Computed values

Compound  Symmetry  Method  Result
orthorhombic LaYCu₃  Cmcm  r²SCAN  3d-projected electron count per Cu site in the occupied bands 9.7; centre of gravity of the occupied Cu 3d states with respect to the Fermi energy -3.25 eV
Cs2NbIBr5  I4mm  r2SCAN+rVV10  5p-projected electron count per Cs site in the occupied bands 6.0; centroid of the occupied Cs 5p PDOS (E_VBM = 0) -8.37 eV; 4d-projected electron count per Nb site in the occupied bands 3.7; 5p-projected electron count per I site in the occupied bands 5.4; centroid of the occupied I 5p PDOS (E_VBM = 0) -2.44 eV; 4p-projected electron count per Br site in the occupied bands 5.4
C14H10N4O6Zn  P-1  r2SCAN+rVV10  2p-projected electron count per N site in the occupied bands 3.5; centroid of the occupied N 2p PDOS (E_VBM = 0) -3.44 eV; 1s-projected electron count per H site in the occupied bands 0.6; centroid of the occupied H 1s PDOS (E_VBM = 0) -6.19 eV
Rb4NaF6  R-3c  r²SCAN  4p-projected electron count per Rb site in the occupied bands 6.0; centre of gravity of the occupied Rb 4p states with respect to the Fermi energy -7.10 eV; 2p-projected electron count per F site in the occupied bands 5.7; centre of gravity of the occupied F 2p states with respect to the Fermi energy -0.69 eV
tetragonal Mg₃BN₃  P4/mmm  r²SCAN  2p-projected electron count per B site in the occupied bands 1.5; centroid of the occupied B 2p PDOS (E_VBM = 0) -5.99 eV; 2p-projected electron count per N site in the occupied bands 4.7; centroid of the occupied N 2p PDOS (E_VBM = 0) -4.04 eV
orthorhombic Y₃Rh₄In₄  Immm  r²SCAN  4d-projected electron count per Y site in the occupied bands 1.9; centre of gravity of the occupied Y 4d states with respect to the Fermi energy -2.44 eV; 4d-projected electron count per Rh site in the occupied bands 8.5; centre of gravity of the occupied Rh 4d states with respect to the Fermi energy -2.25 eV; 5s-projected electron count per In site in the occupied bands 1.1; centre of gravity of the occupied In 5s states with respect to the Fermi energy -6.17 eV
orthorhombic Pd₈CuTe₂  Immm  r²SCAN  5p-projected electron count per Te site in the occupied bands 3.9; centre of gravity of the occupied Te 5p states with respect to the Fermi energy -5.24 eV
tetragonal Sc₄MgPd₅  P4/mmm  r²SCAN  3d-projected electron count per Sc site in the occupied bands 1.7; centre of gravity of the occupied Sc 3d states with respect to the Fermi energy -2.48 eV; 4d-projected electron count per Pd site in the occupied bands 9.4; centre of gravity of the occupied Pd 4d states with respect to the Fermi energy -3.62 eV
K5YbMo4O16  C2/c  r²SCAN  3p-projected electron count per K site in the occupied bands 6.0; centroid of the occupied K 3p PDOS (E_VBM = 0) -11.17 eV; 5d-projected electron count per Yb site in the occupied bands 1.2; centroid of the occupied Yb 5d PDOS (E_VBM = 0) -2.92 eV; 4f-projected electron count per Yb site in the occupied bands 13; centroid of the occupied Yb 4f PDOS (E_VBM = 0) -1.24 eV
monoclinic V₃Sb(PO₄)₄  Pm  r2SCAN+U  3p-projected electron count per P site in the occupied bands 1.0; centroid of the occupied P 3p PDOS (E_VBM = 0) -6.84 eV; 2p-projected electron count per O site in the occupied bands 5.0; centroid of the occupied O 2p PDOS (E_VBM = 0) -4.67 eV
C10H8HgI2N2S2  C2/c  r2SCAN+rVV10  2p-projected electron count per C site in the occupied bands 2.8; centroid of the occupied C 2p PDOS (E_VBM = 0) -5.03 eV; 3p-projected electron count per S site in the occupied bands 3.8; centroid of the occupied S 3p PDOS (E_VBM = 0) -3.04 eV; 5p-projected electron count per I site in the occupied bands 5.5; centroid of the occupied I 5p PDOS (E_VBM = 0) -0.67 eV
trigonal Ba₃MgTe₂O₉  P3̄m1  r²SCAN  5p-projected electron count per Ba site in the occupied bands 5.9; centre of gravity of the occupied Ba 5p states with respect to the Fermi energy -13.10 eV; 5s-projected electron count per Te site in the occupied bands 1.1; centre of gravity of the occupied Te 5s states with respect to the Fermi energy -10.01 eV; 5p-projected electron count per Te site in the occupied bands 1.5; centre of gravity of the occupied Te 5p states with respect to the Fermi energy -7.30 eV
Na2U3Po6  C2/m  r2SCAN+rVV10  6d-projected electron count per U site in the occupied bands 2.2; centre of gravity of the occupied U 6d states with respect to the Fermi energy -3.01 eV; 5f-projected electron count per U site in the occupied bands 3.0; centre of gravity of the occupied U 5f states with respect to the Fermi energy -0.67 eV; 6p-projected electron count per Po site in the occupied bands 4.5; centre of gravity of the occupied Po 6p states with respect to the Fermi energy -2.36 eV
BaAg2ScSe4  I222  r2SCAN+rVV10  4d-projected electron count per Ag site in the occupied bands 9.7; centre of gravity of the occupied Ag 4d states with respect to the Fermi energy -3.90 eV; 5p-projected electron count per Ba site in the occupied bands 6.0; centre of gravity of the occupied Ba 5p states with respect to the Fermi energy -12.34 eV; 3d-projected electron count per Sc site in the occupied bands 1.6; 4p-projected electron count per Se site in the occupied bands 4.9
triclinic Y₃PdPt  P1̄  r²SCAN  4d-projected electron count per Y site in the occupied bands 1.9; centre of gravity of the occupied Y 4d states with respect to the Fermi energy -2.06 eV; 4d-projected electron count per Pd site in the occupied bands 9.3; centre of gravity of the occupied Pd 4d states with respect to the Fermi energy -3.51 eV; 5d-projected electron count per Pt site in the occupied bands 9.0; centre of gravity of the occupied Pt 5d states with respect to the Fermi energy -3.75 eV
RhSnBi  F-43m  r²SCAN  6s-projected electron count per Bi site in the occupied bands 1.7; centre of gravity of the occupied Bi 6s states with respect to the Fermi energy -11.38 eV; 6p-projected electron count per Bi site in the occupied bands 3.0; centre of gravity of the occupied Bi 6p states with respect to the Fermi energy -3.77 eV
tetragonal Ca₅Mg₄Ga  P4/mmm  r²SCAN  4s-projected electron count per Ga site in the occupied bands 1.7; centre of gravity of the occupied Ga 4s states with respect to the Fermi energy -5.70 eV; 4p-projected electron count per Ga site in the occupied bands 3.1; centre of gravity of the occupied Ga 4p states with respect to the Fermi energy -1.31 eV
Ba2MgIn6  P-3m1  r²SCAN  5p-projected electron count per Ba site in the occupied bands 5.9; centre of gravity of the occupied Ba 5p states with respect to the Fermi energy -13.79 eV; 5s-projected electron count per In site in the occupied bands 1.3; centre of gravity of the occupied In 5s states with respect to the Fermi energy -5.03 eV; 5p-projected electron count per In site in the occupied bands 2.3; centre of gravity of the occupied In 5p states with respect to the Fermi energy -2.30 eV
monoclinic Sc₆CO₃N₂  C2/m  r²SCAN  2p-projected electron count per N site in the occupied bands 4.2; centre of gravity of the occupied N 2p states with respect to the Fermi energy -4.47 eV
orthorhombic C₁₀H₁₀Cl₄N₆Zn  Cmc2₁  r2SCAN+rVV10  1s-projected electron count per H site in the occupied bands 0.6; centroid of the occupied H 1s PDOS (E_VBM = 0) -6.60 eV; 3p-projected electron count per Cl site in the occupied bands 5.7; centroid of the occupied Cl 3p PDOS (E_VBM = 0) -0.93 eV
tetragonal Ti₂Mn₂CoRhSi₂  P4̄m2  r²SCAN  4d-projected electron count per Rh site in the occupied bands 8.3; centroid of the occupied Rh 4d PDOS (E_VBM = 0) -3.98 eV; 3p-projected electron count per Si site in the occupied bands 3.1; centroid of the occupied Si 3p PDOS (E_VBM = 0) -4.47 eV
tetragonal Hf₄CoSi  P4/mcc  r²SCAN  5d-projected electron count per Hf site in the occupied bands 3.1; centre of gravity of the occupied Hf 5d states with respect to the Fermi energy -1.77 eV; 3d-projected electron count per Co site in the occupied bands 7.9; centre of gravity of the occupied Co 3d states with respect to the Fermi energy -1.93 eV; 3p-projected electron count per Si site in the occupied bands 3.0; centre of gravity of the occupied Si 3p states with respect to the Fermi energy -3.21 eV
rhombohedral CaNiPt₂  R3̄m  r²SCAN  3d-projected electron count per Ni site in the occupied bands 8.9; centre of gravity of the occupied Ni 3d states with respect to the Fermi energy -1.57 eV; 5d-projected electron count per Pt site in the occupied bands 9.1; centre of gravity of the occupied Pt 5d states with respect to the Fermi energy -3.52 eV
monoclinic Y₂FeGe₂  C2/m  r²SCAN  4d-projected electron count per Y site in the occupied bands 2.1; centre of gravity of the occupied Y 4d states with respect to the Fermi energy -2.25 eV; 3d-projected electron count per Fe site in the occupied bands 6.7; centre of gravity of the occupied Fe 3d states with respect to the Fermi energy -2.59 eV; 4s-projected electron count per Ge site in the occupied bands 1.4; centre of gravity of the occupied Ge 4s states with respect to the Fermi energy -8.92 eV